First-principles data

At the r2SCAN level, the (0001) facet of Co₃N (space group P6₃22, hexagonal) (outermost layer half a layer of N, subsurface 3 Co) shows a direction-averaged surface stress (tensile positive) of 2.0 N/m. According to r2SCAN, the (001) facet of La₂Co₂Ga₂C (space group C2/m, monoclinic) (outermost layer La, subsurface Ga) has a direction-averaged surface stress (tensile positive) of 1.0 N/m. At the r2SCAN level, the (120) facet of Wadsley–Roth Nb₉O₂₁(PO₄) (space group I4̄, tetragonal) (outermost layer O, subsurface O, O, O and O) shows a direction-averaged surface stress (tensile positive) of 0.8 N/m. At the r2SCAN level, the (100) surface of Y11Ni4In9 (space group Cmmm) (ending in half a plane of Y over Y) shows a direction-averaged surface stress (tensile positive) of 0.3 N/m. At the r2SCAN+rVV10 level, the (0001) facet of CaAl2Si2-type BaMg₂As₂ (space group P3̄m1, trigonal) (outermost layer Mg, subsurface As) shows a direction-averaged surface stress (tensile positive) of 0.8 N/m. According to r2SCAN, the (010) facet of MnTaV₂O₈ (space group Cmmm, orthorhombic) (outermost layer 2 O, subsurface MnTaV₂O₄) has a direction-averaged surface stress (tensile positive) of 1.6 N/m. According to r2SCAN, the (100) facet of La₂ZrS₅ (space group Pnma, orthorhombic) (outermost layer ZrS, subsurface 2 S) has a direction-averaged surface stress (tensile positive) of -0.8 N/m. According to r2SCAN, the (101) facet of Ta₄Fe₄Si₇ (space group I4/mmm, tetragonal) (outermost layer half a layer of Ta₂Si₂, subsurface 2 Fe) has a direction-averaged surface stress (tensile positive) of 3.0 N/m. According to r2SCAN+rVV10, the (010) facet of C₆H₁₂ClCuNO₅ (space group Cc, monoclinic) (outermost layer H, subsurface Cl, O, CuCH₂, H, OH, N, O, C, C and C₂H₂) has a direction-averaged surface stress (tensile positive) of 0.0 N/m. According to r2SCAN, the (110) facet of Y₂MgGe₂ (space group P4/mbm, tetragonal) (outermost layer half a layer of Mg, subsurface Y) has a direction-averaged surface stress (tensile positive) of 0.9 N/m. According to r2SCAN+rVV10, the (010) facet of RbAg₃Te₂ (space group C2/m, monoclinic) (outermost layer RbAg₃Te₂, subsurface RbAg₃Te₂) has a direction-averaged surface stress (tensile positive) of 0.0 N/m. At the r2SCAN level, the (101) facet of RhSn₂ (space group I4/mcm, tetragonal) (outermost layer Sn, subsurface Rh) shows a direction-averaged surface stress (tensile positive) of 1.7 N/m. At the r2SCAN level, the (10-12) surface of BaCu2GeS4 (space group P3121) (ending in CuS2 over Ge) shows a direction-averaged surface stress (tensile positive) of 0.0 N/m. At the r2SCAN+rVV10 level, the (001) facet of KSn₂Br₅ (space group I4/mcm, tetragonal) (outermost layer half a layer of K, subsurface 2 Br) shows a direction-averaged surface stress (tensile positive) of -0.1 N/m. At the r2SCAN level, the (130) facet of Cr₃C₂ (space group Cmcm, orthorhombic) (outermost layer Cr, subsurface C) shows a direction-averaged surface stress (tensile positive) of 3.8 N/m. At the r2SCAN level, the (10-10) surface of HfZrSbP (space group P63mc) (ending in Sb (out of HfZrSb) over HfZr (out of HfZrSb) and 2 P) shows a direction-averaged surface stress (tensile positive) of 0.4 N/m. According to r2SCAN, the (101) facet of HfIn (space group P4/mmm, tetragonal) (outermost layer HfIn, subsurface HfIn) has a direction-averaged surface stress (tensile positive) of 1.9 N/m. At the r2SCAN level, the (111) facet of Ca₃SnS₄ (space group P4/mmm, tetragonal) (outermost layer half a layer of SnS, subsurface CaS) shows a direction-averaged surface stress (tensile positive) of 0.6 N/m. At the r2SCAN+rVV10 level, the (0001) facet of Ca₅Sb₃ (space group P6₃/mcm, hexagonal) (outermost layer half a layer of Ca, subsurface Ca₃Sb₃) shows a direction-averaged surface stress (tensile positive) of 0.1 N/m. According to r2SCAN+rVV10, the (10-1) surface of Sr2SnSbAs (space group P21/m) (ending in As over Sr) has a direction-averaged surface stress (tensile positive) of 0.6 N/m. According to r2SCAN, the (101̄0) facet of LaMgPd₂Ge₂ (space group P3̄m1, trigonal) (outermost layer half a layer of LaMg, subsurface PdGe) has a direction-averaged surface stress (tensile positive) of 0.6 N/m. According to r2SCAN, the (0001) facet of AgTi₃S₆ (space group P3̄1c, trigonal) (outermost layer half a layer of Ag, subsurface 3 S) has a direction-averaged surface stress (tensile positive) of -0.2 N/m. According to r2SCAN, the (010) facet of Al₂Se₃ (space group Cc, monoclinic) (outermost layer Al, subsurface AlSe₃) has a direction-averaged surface stress (tensile positive) of -0.1 N/m. At the r2SCAN level, the (110) surface of cubic perovskite SrFeO3 (space group Pm-3m) (ending in half a plane of O over SrFeO) shows a direction-averaged surface stress (tensile positive) of 0.3 N/m. According to r2SCAN+rVV10, the (010) facet of Cs₂Te₂ (space group Pbam, orthorhombic) (outermost layer Cs, subsurface Te) has a direction-averaged surface stress (tensile positive) of 0.1 N/m. According to r2SCAN, the (100) facet of Gd₂NCl₃ (space group Pbcn, orthorhombic) (outermost layer Cl, subsurface Gd) has a direction-averaged surface stress (tensile positive) of 0.9 N/m. According to r2SCAN, the (100) facet of Y₆RuRh₅ (space group Cmmm, orthorhombic) (outermost layer Y₆RuRh₅, subsurface Y₆RuRh₅) has a direction-averaged surface stress (tensile positive) of 2.2 N/m. According to r2SCAN, the (0001) facet of DyCuSi (space group P6₃/mmc, hexagonal) (outermost layer half a layer of Dy, subsurface CuSi) has a direction-averaged surface stress (tensile positive) of 0.2 N/m. According to r2SCAN, the (101̄1) facet of Hf₂GaN (space group R3̄m, rhombohedral) (outermost layer half a layer of N, subsurface Hf) has a direction-averaged surface stress (tensile positive) of 0.8 N/m. At the r2SCAN level, the (010) facet of Zr₃InN (space group Cmcm, orthorhombic) (outermost layer half a layer of In, subsurface 2 Zr) shows a direction-averaged surface stress (tensile positive) of 3.0 N/m. At the r2SCAN level, the (110) facet of pyrite IrO₂ (outermost layer O, subsurface Ir₂O₂) shows a direction-averaged surface stress (tensile positive) of 0.3 N/m. According to r2SCAN+rVV10, the (110) facet of C₁₂H₈MnN₄S₂ (space group C2/c, monoclinic) (outermost layer 2 H (out of C₃H₂NS), subsurface 2 C, C₂H₂, CNS, H, H, CH, C₃NS (out of C₃H₂NS) and C) has a direction-averaged surface stress (tensile positive) of 0.1 N/m.